At the MACE-MPA-0 (machine-learned potential) level, scheelite-type silver pertechnetate shows a unit cell volume (24 atoms) of 361.7 Å³.
At the PET-OMAD-S (machine-learned potential) level, InGaAl₂Sb₄ (P4̄m2) shows a unit cell volume of 242.1 Å³, a number of atoms in the cell of 8 and a volume per atom of 30.26 Å³.
At the DFT (r2SCAN) level, RaBe₂O₃ (P6̄2m) shows a unit cell volume of 86.04 Å³, a number of atoms in the cell of 6 and a volume per atom of 14.34 Å³.
At the optPBE-vdW level, V₂Rh₃Pt (Cmmm) shows a unit cell volume (Z = 2) of 169.1 Å³.
According to DFT-PBE, C11b moly disilicide has a unit cell volume of 81.48 Å³ and a number of formula units Z of 2.
At the DFT (r2SCAN) level, ordered Sn₀.₆Si₀.₃Ge₀.₁ (R3m) shows a unit cell volume (hexagonal axes) of 872.0 Å³ and a number of atoms in the cell of 30.
According to MACE-MPA-0 (machine-learned potential), beta-gallium mononitride has a unit cell volume of 93.44 Å³ and a number of atoms in the cell of 8.
At the r2SCAN+rVV10 level, CaCuO₂ (Cmmm) shows a unit cell volume of 189.9 Å³ and a number of atoms in the cell of 16.
At the hybrid DFT (HSE06) level, Ti₆ZnAl (Pm3̄) shows a unit cell volume of 130.7 Å³ and a number of formula units Z of 1.
According to SevenNet-l3i5 (machine-learned potential), CdMg₂O₃ (P3m1) has a unit cell volume (6 atoms) of 82.86 Å³.
At the r2SCAN+rVV10 level, TlNb2O4N (P21/m) shows a unit cell volume (16 atoms) of 248.8 Å³.
At the DFT-PBEsol level, Zn2CdSe3 (Cmc21) shows a unit cell volume of 578.8 Å³ and a number of atoms in the cell of 24.